| crystal | space group | case | method | remark | result |
|---|---|---|---|---|---|
| In3Y2 | Fdd2 | - | r²SCAN | - | E_above_hull 19 meV atom⁻¹; cohesive energy 3.69 eV per atom; total density of states (TDOS) at EF 0.67 per eV per atom; Sommerfeld constant without mass enhancement 7.90 mJ/(mol K²); ρ 6.63 g/cc |
| AuBr5La4 | C2/m | - | r²SCAN+rVV10 | - | E_above_hull 33 meV atom⁻¹; cohesive energy 4.52 eV per atom; total density of states (TDOS) at EF 0.45 per eV per atom; Sommerfeld constant without mass enhancement 10.5 mJ/(mol K²); ρ 5.73 g/cc; SOC-corrected formation energy -1.719 eV per atom |
| BiLaPd | F-43m | - | r²SCAN+rVV10 | - | constant-volume heat capacity at 50 K 41.1 J/(mol K); constant-volume heat capacity at 100 K 63.3 J/(mol K); constant-volume heat capacity at 200 K 71.7 J/(mol K); constant-volume heat capacity at 298 K 73.5 J/(mol K); constant-volume heat capacity at 600 K 74.4 J/(mol K); constant-volume heat capacity at 1000 K 74.7 J/(mol K) |
| amorphous Fe0.76Co0.13Ta0.11 | - | - | r²SCAN | a learned potential made the glass; some cells are partly ordered | phonon contribution to the entropy at room temperature 3.73 k_B per atom; zero-point energy 35.0 meV atom⁻¹ |
| BiCaCr2O8 | F222 | - | r²SCAN+U | - | E_above_hull 49 meV atom⁻¹; total density of states (TDOS) at EF 0.14 per eV per atom; Sommerfeld constant without mass enhancement 4.1 mJ/(mol K²); ρ 4.81 g/cc; SOC-corrected formation energy -1.983 eV per atom |
| calcium thioaluminate (CaAl2S4) | I422 | - | PBEsol | - | constant-pressure heat capacity (Cp) at room temperature 154.00 J/(mol K); absolute entropy at 298.15 K 185.71 J/(mol K); long-wavelength index of refraction (isotropic average) 2.297; refractive index difference ne − no 0.131 |
| Hf2Ni2Ti | Immm | - | r²SCAN | - | E_above_hull 73 meV atom⁻¹; cohesive energy 5.67 eV per atom; total density of states (TDOS) at EF 0.97 per eV per atom; Sommerfeld constant without mass enhancement 11.40 mJ/(mol K²); ρ 10.57 g/cc; SOC-corrected formation energy -0.333 eV per atom |
| TiFeZn | I4mm | - | r²SCAN | - | E_above_hull 125 meV atom⁻¹; cohesive energy 3.74 eV per atom; total density of states (TDOS) at EF 0.68 per eV per atom; Sommerfeld constant without mass enhancement 4.80 mJ/(mol K²); ρ 6.72 g/cc |
| GaNiV | I4mm | - | r²SCAN | - | E_above_hull 59 meV atom⁻¹; cohesive energy 4.34 eV per atom; total density of states (TDOS) at EF 0.71 per eV per atom; Sommerfeld constant without mass enhancement 5.04 mJ/(mol K²); ρ 7.88 g/cc |
| NiPt2W | - | thin (100)-oriented layer, approximately 10 Å in thickness, {110}-oriented in the parent tetragonal frame, cobalt in place of the outermost nickel | PBEsol+DMFT | - | γel 11.776 mJ/(mol K²) |
| As2BaPd | Cmcm | - | r²SCAN | - | E_above_hull 0.0 meV atom⁻¹; cohesive energy 3.89 eV per atom; total density of states (TDOS) at EF 0.30 per eV per atom; Sommerfeld constant without mass enhancement 2.80 mJ/(mol K²); ρ 6.92 g/cc |
| AlSiSr2 | P21/m | - | r²SCAN | - | E_above_hull 33 meV atom⁻¹; cohesive energy 3.37 eV per atom; total density of states (TDOS) at EF 0.55 per eV per atom; Sommerfeld constant without mass enhancement 5.16 mJ/(mol K²); ρ 3.13 g/cc |
| YPt2Cu3 | Imm2 | - | r²SCAN | - | E_above_hull 21 meV atom⁻¹; cohesive energy 5.11 eV per atom; total density of states (TDOS) at EF 0.22 per eV per atom; Sommerfeld constant without mass enhancement 3.06 mJ/(mol K²); ρ 11.73 g/cc; SOC-corrected formation energy -0.572 eV per atom |
| Pd2Pt2Y7 | Imm2 | - | r²SCAN | - | E_above_hull 49 meV atom⁻¹; cohesive energy 5.23 eV per atom; total density of states (TDOS) at EF 0.92 per eV per atom; Sommerfeld constant without mass enhancement 23.8 mJ/(mol K²); ρ 7.22 g/cc; SOC-corrected formation energy -0.827 eV per atom |
| AlC2Cr4P | P-6m2 | - | r²SCAN | - | E_above_hull 61 meV atom⁻¹; cohesive energy 4.67 eV per atom; total density of states (TDOS) at EF 0.52 per eV per atom; Sommerfeld constant without mass enhancement 9.76 mJ/(mol K²); ρ 5.40 g/cc |
| YZrZn2 | P4/mmm | - | r²SCAN | - | E_above_hull 67 meV atom⁻¹; cohesive energy 3.48 eV per atom; total density of states (TDOS) at EF 0.66 per eV per atom; Sommerfeld constant without mass enhancement 6.24 mJ/(mol K²); ρ 6.33 g/cc |
| CN3O4Y8 | R-3m | - | r²SCAN | - | E_above_hull 11 meV atom⁻¹; cohesive energy 6.59 eV per atom; total density of states (TDOS) at EF 0.23 per eV per atom; Sommerfeld constant without mass enhancement 8.6 mJ/(mol K²); ρ 5.96 g/cc |
| Fe3GaMg2 | R-3m | - | PBEsol+DMFT | - | γel 133.20 mJ/(mol K²) |
| Cl9CsMn4 | I41/a | - | r²SCAN+U+rVV10 | - | 50 K vibrational entropy 71 J/(mol K); 100 K vibrational entropy 195 J/(mol K); 200 K vibrational entropy 388 J/(mol K); 298 K vibrational entropy 515 J/(mol K); 600 K vibrational entropy 753 J/(mol K); 1000 K vibrational entropy 930 J/(mol K) |
| NdRuSi3 | I4mm | - | r²SCAN | - | E_above_hull 14 meV atom⁻¹; total density of states (TDOS) at EF 0.34 per eV per atom; Sommerfeld constant without mass enhancement 4.00 mJ/(mol K²); ρ 6.20 g/cc |
| Ga2PTi3Zr3 | P-62m | - | PBEsol+DMFT | - | γel 15.399 mJ/(mol K²) |
| ScZrTiAl | P4/nmm | - | r²SCAN | - | E_above_hull 72 meV atom⁻¹; cohesive energy 4.73 eV per atom; total density of states (TDOS) at EF 0.74 per eV per atom; Sommerfeld constant without mass enhancement 6.92 mJ/(mol K²); ρ 4.45 g/cc |
| H10Pu4Th | I4/mmm | - | r²SCAN | - | E_above_hull 0.0 meV atom⁻¹; cohesive energy 3.44 eV per atom; total density of states (TDOS) at EF 0.10 per eV per atom; Sommerfeld constant without mass enhancement 3.8 mJ/(mol K²); ρ 10.48 g/cc; SOC-corrected formation energy -0.613 eV per atom |
| Ag6Ga8In | R-3 | - | r²SCAN | - | E_above_hull 66 meV atom⁻¹; cohesive energy 2.77 eV per atom; total density of states (TDOS) at EF 0.28 per eV per atom; Sommerfeld constant without mass enhancement 9.8 mJ/(mol K²); ρ 7.97 g/cc |
| Ba4BiP2 | I-42d | - | r²SCAN+rVV10 | - | E_above_hull 89 meV atom⁻¹; cohesive energy 3.81 eV per atom; total density of states (TDOS) at EF 0.95 per eV per atom; Sommerfeld constant without mass enhancement 15.68 mJ/(mol K²); ρ 5.41 g/cc; SOC-corrected formation energy -1.181 eV per atom |
| Ge3SnTe4Y8 | R-3m | - | r²SCAN+rVV10 | - | E_above_hull 12 meV atom⁻¹; cohesive energy 5.16 eV per atom; total density of states (TDOS) at EF 0.11 per eV per atom; Sommerfeld constant without mass enhancement 4.3 mJ/(mol K²); ρ 5.77 g/cc; SOC-corrected formation energy -1.383 eV per atom |
| Au5CuZn4 | P4/mmm | - | r²SCAN | - | E_above_hull 9 meV atom⁻¹; cohesive energy 2.88 eV per atom; total density of states (TDOS) at EF 0.25 per eV per atom; Sommerfeld constant without mass enhancement 5.9 mJ/(mol K²); ρ 14.15 g/cc; SOC-corrected formation energy -0.199 eV per atom |
| Ag2Ba2SSe4Ti | Cm | in the unit cell of Ba2Ag2ZrSe4S | PBEsol+DMFT | - | γel 1.96 mJ/(mol K²) |
| SrCu4Si2 | Cmmm | - | r²SCAN | - | E_above_hull 53 meV atom⁻¹; cohesive energy 4.05 eV per atom; total density of states (TDOS) at EF 0.35 per eV per atom; Sommerfeld constant without mass enhancement 5.81 mJ/(mol K²); ρ 6.02 g/cc |
| HfSiO4 | I41/amd | - | r²SCAN | - | constant-volume heat capacity at 50 K 9.6 J/(mol K); constant-volume heat capacity at 100 K 34.8 J/(mol K); constant-volume heat capacity at 200 K 75.6 J/(mol K); constant-volume heat capacity at 298 K 99.6 J/(mol K); constant-volume heat capacity at 600 K 130.8 J/(mol K); constant-volume heat capacity at 1000 K 142.2 J/(mol K) |
| CsHoS2 | R-3m | - | r²SCAN+rVV10 | - | 50 K vibrational entropy 22.8 J/(mol K); 100 K vibrational entropy 58.4 J/(mol K); 200 K vibrational entropy 112.8 J/(mol K); 298 K vibrational entropy 149.2 J/(mol K); 600 K vibrational entropy 216.8 J/(mol K); 1000 K vibrational entropy 267.6 J/(mol K) |
| La4P2STe | P2/m | - | r²SCAN+rVV10 | - | E_above_hull 35 meV atom⁻¹; cohesive energy 5.72 eV per atom; total density of states (TDOS) at EF 0.41 per eV per atom; Sommerfeld constant without mass enhancement 7.68 mJ/(mol K²); ρ 5.65 g/cc; SOC-corrected formation energy -2.021 eV per atom |